Calculated properties

According to r²SCAN, CuAlHfS₄ (Imma) has a cohesive energy with SOC of 4.89 eV atom⁻¹.
At the r2SCAN+rVV10 level, PtC₄N₂H₁₆Cl₆ (Immm) shows a cohesive energy with SOC of 3.60 eV atom⁻¹.
At the r2SCAN+rVV10 level, WO2F2 (Pmc21) shows a cohesive energy with SOC of 5.67 eV atom⁻¹.
According to r²SCAN, Ti₂CrPt (Fm3̄m) has a cohesive energy with SOC of 5.00 eV atom⁻¹.
At the r²SCAN level, Hf3Mn2Ni (P4/mmm) shows a cohesive energy with SOC of 5.01 eV atom⁻¹.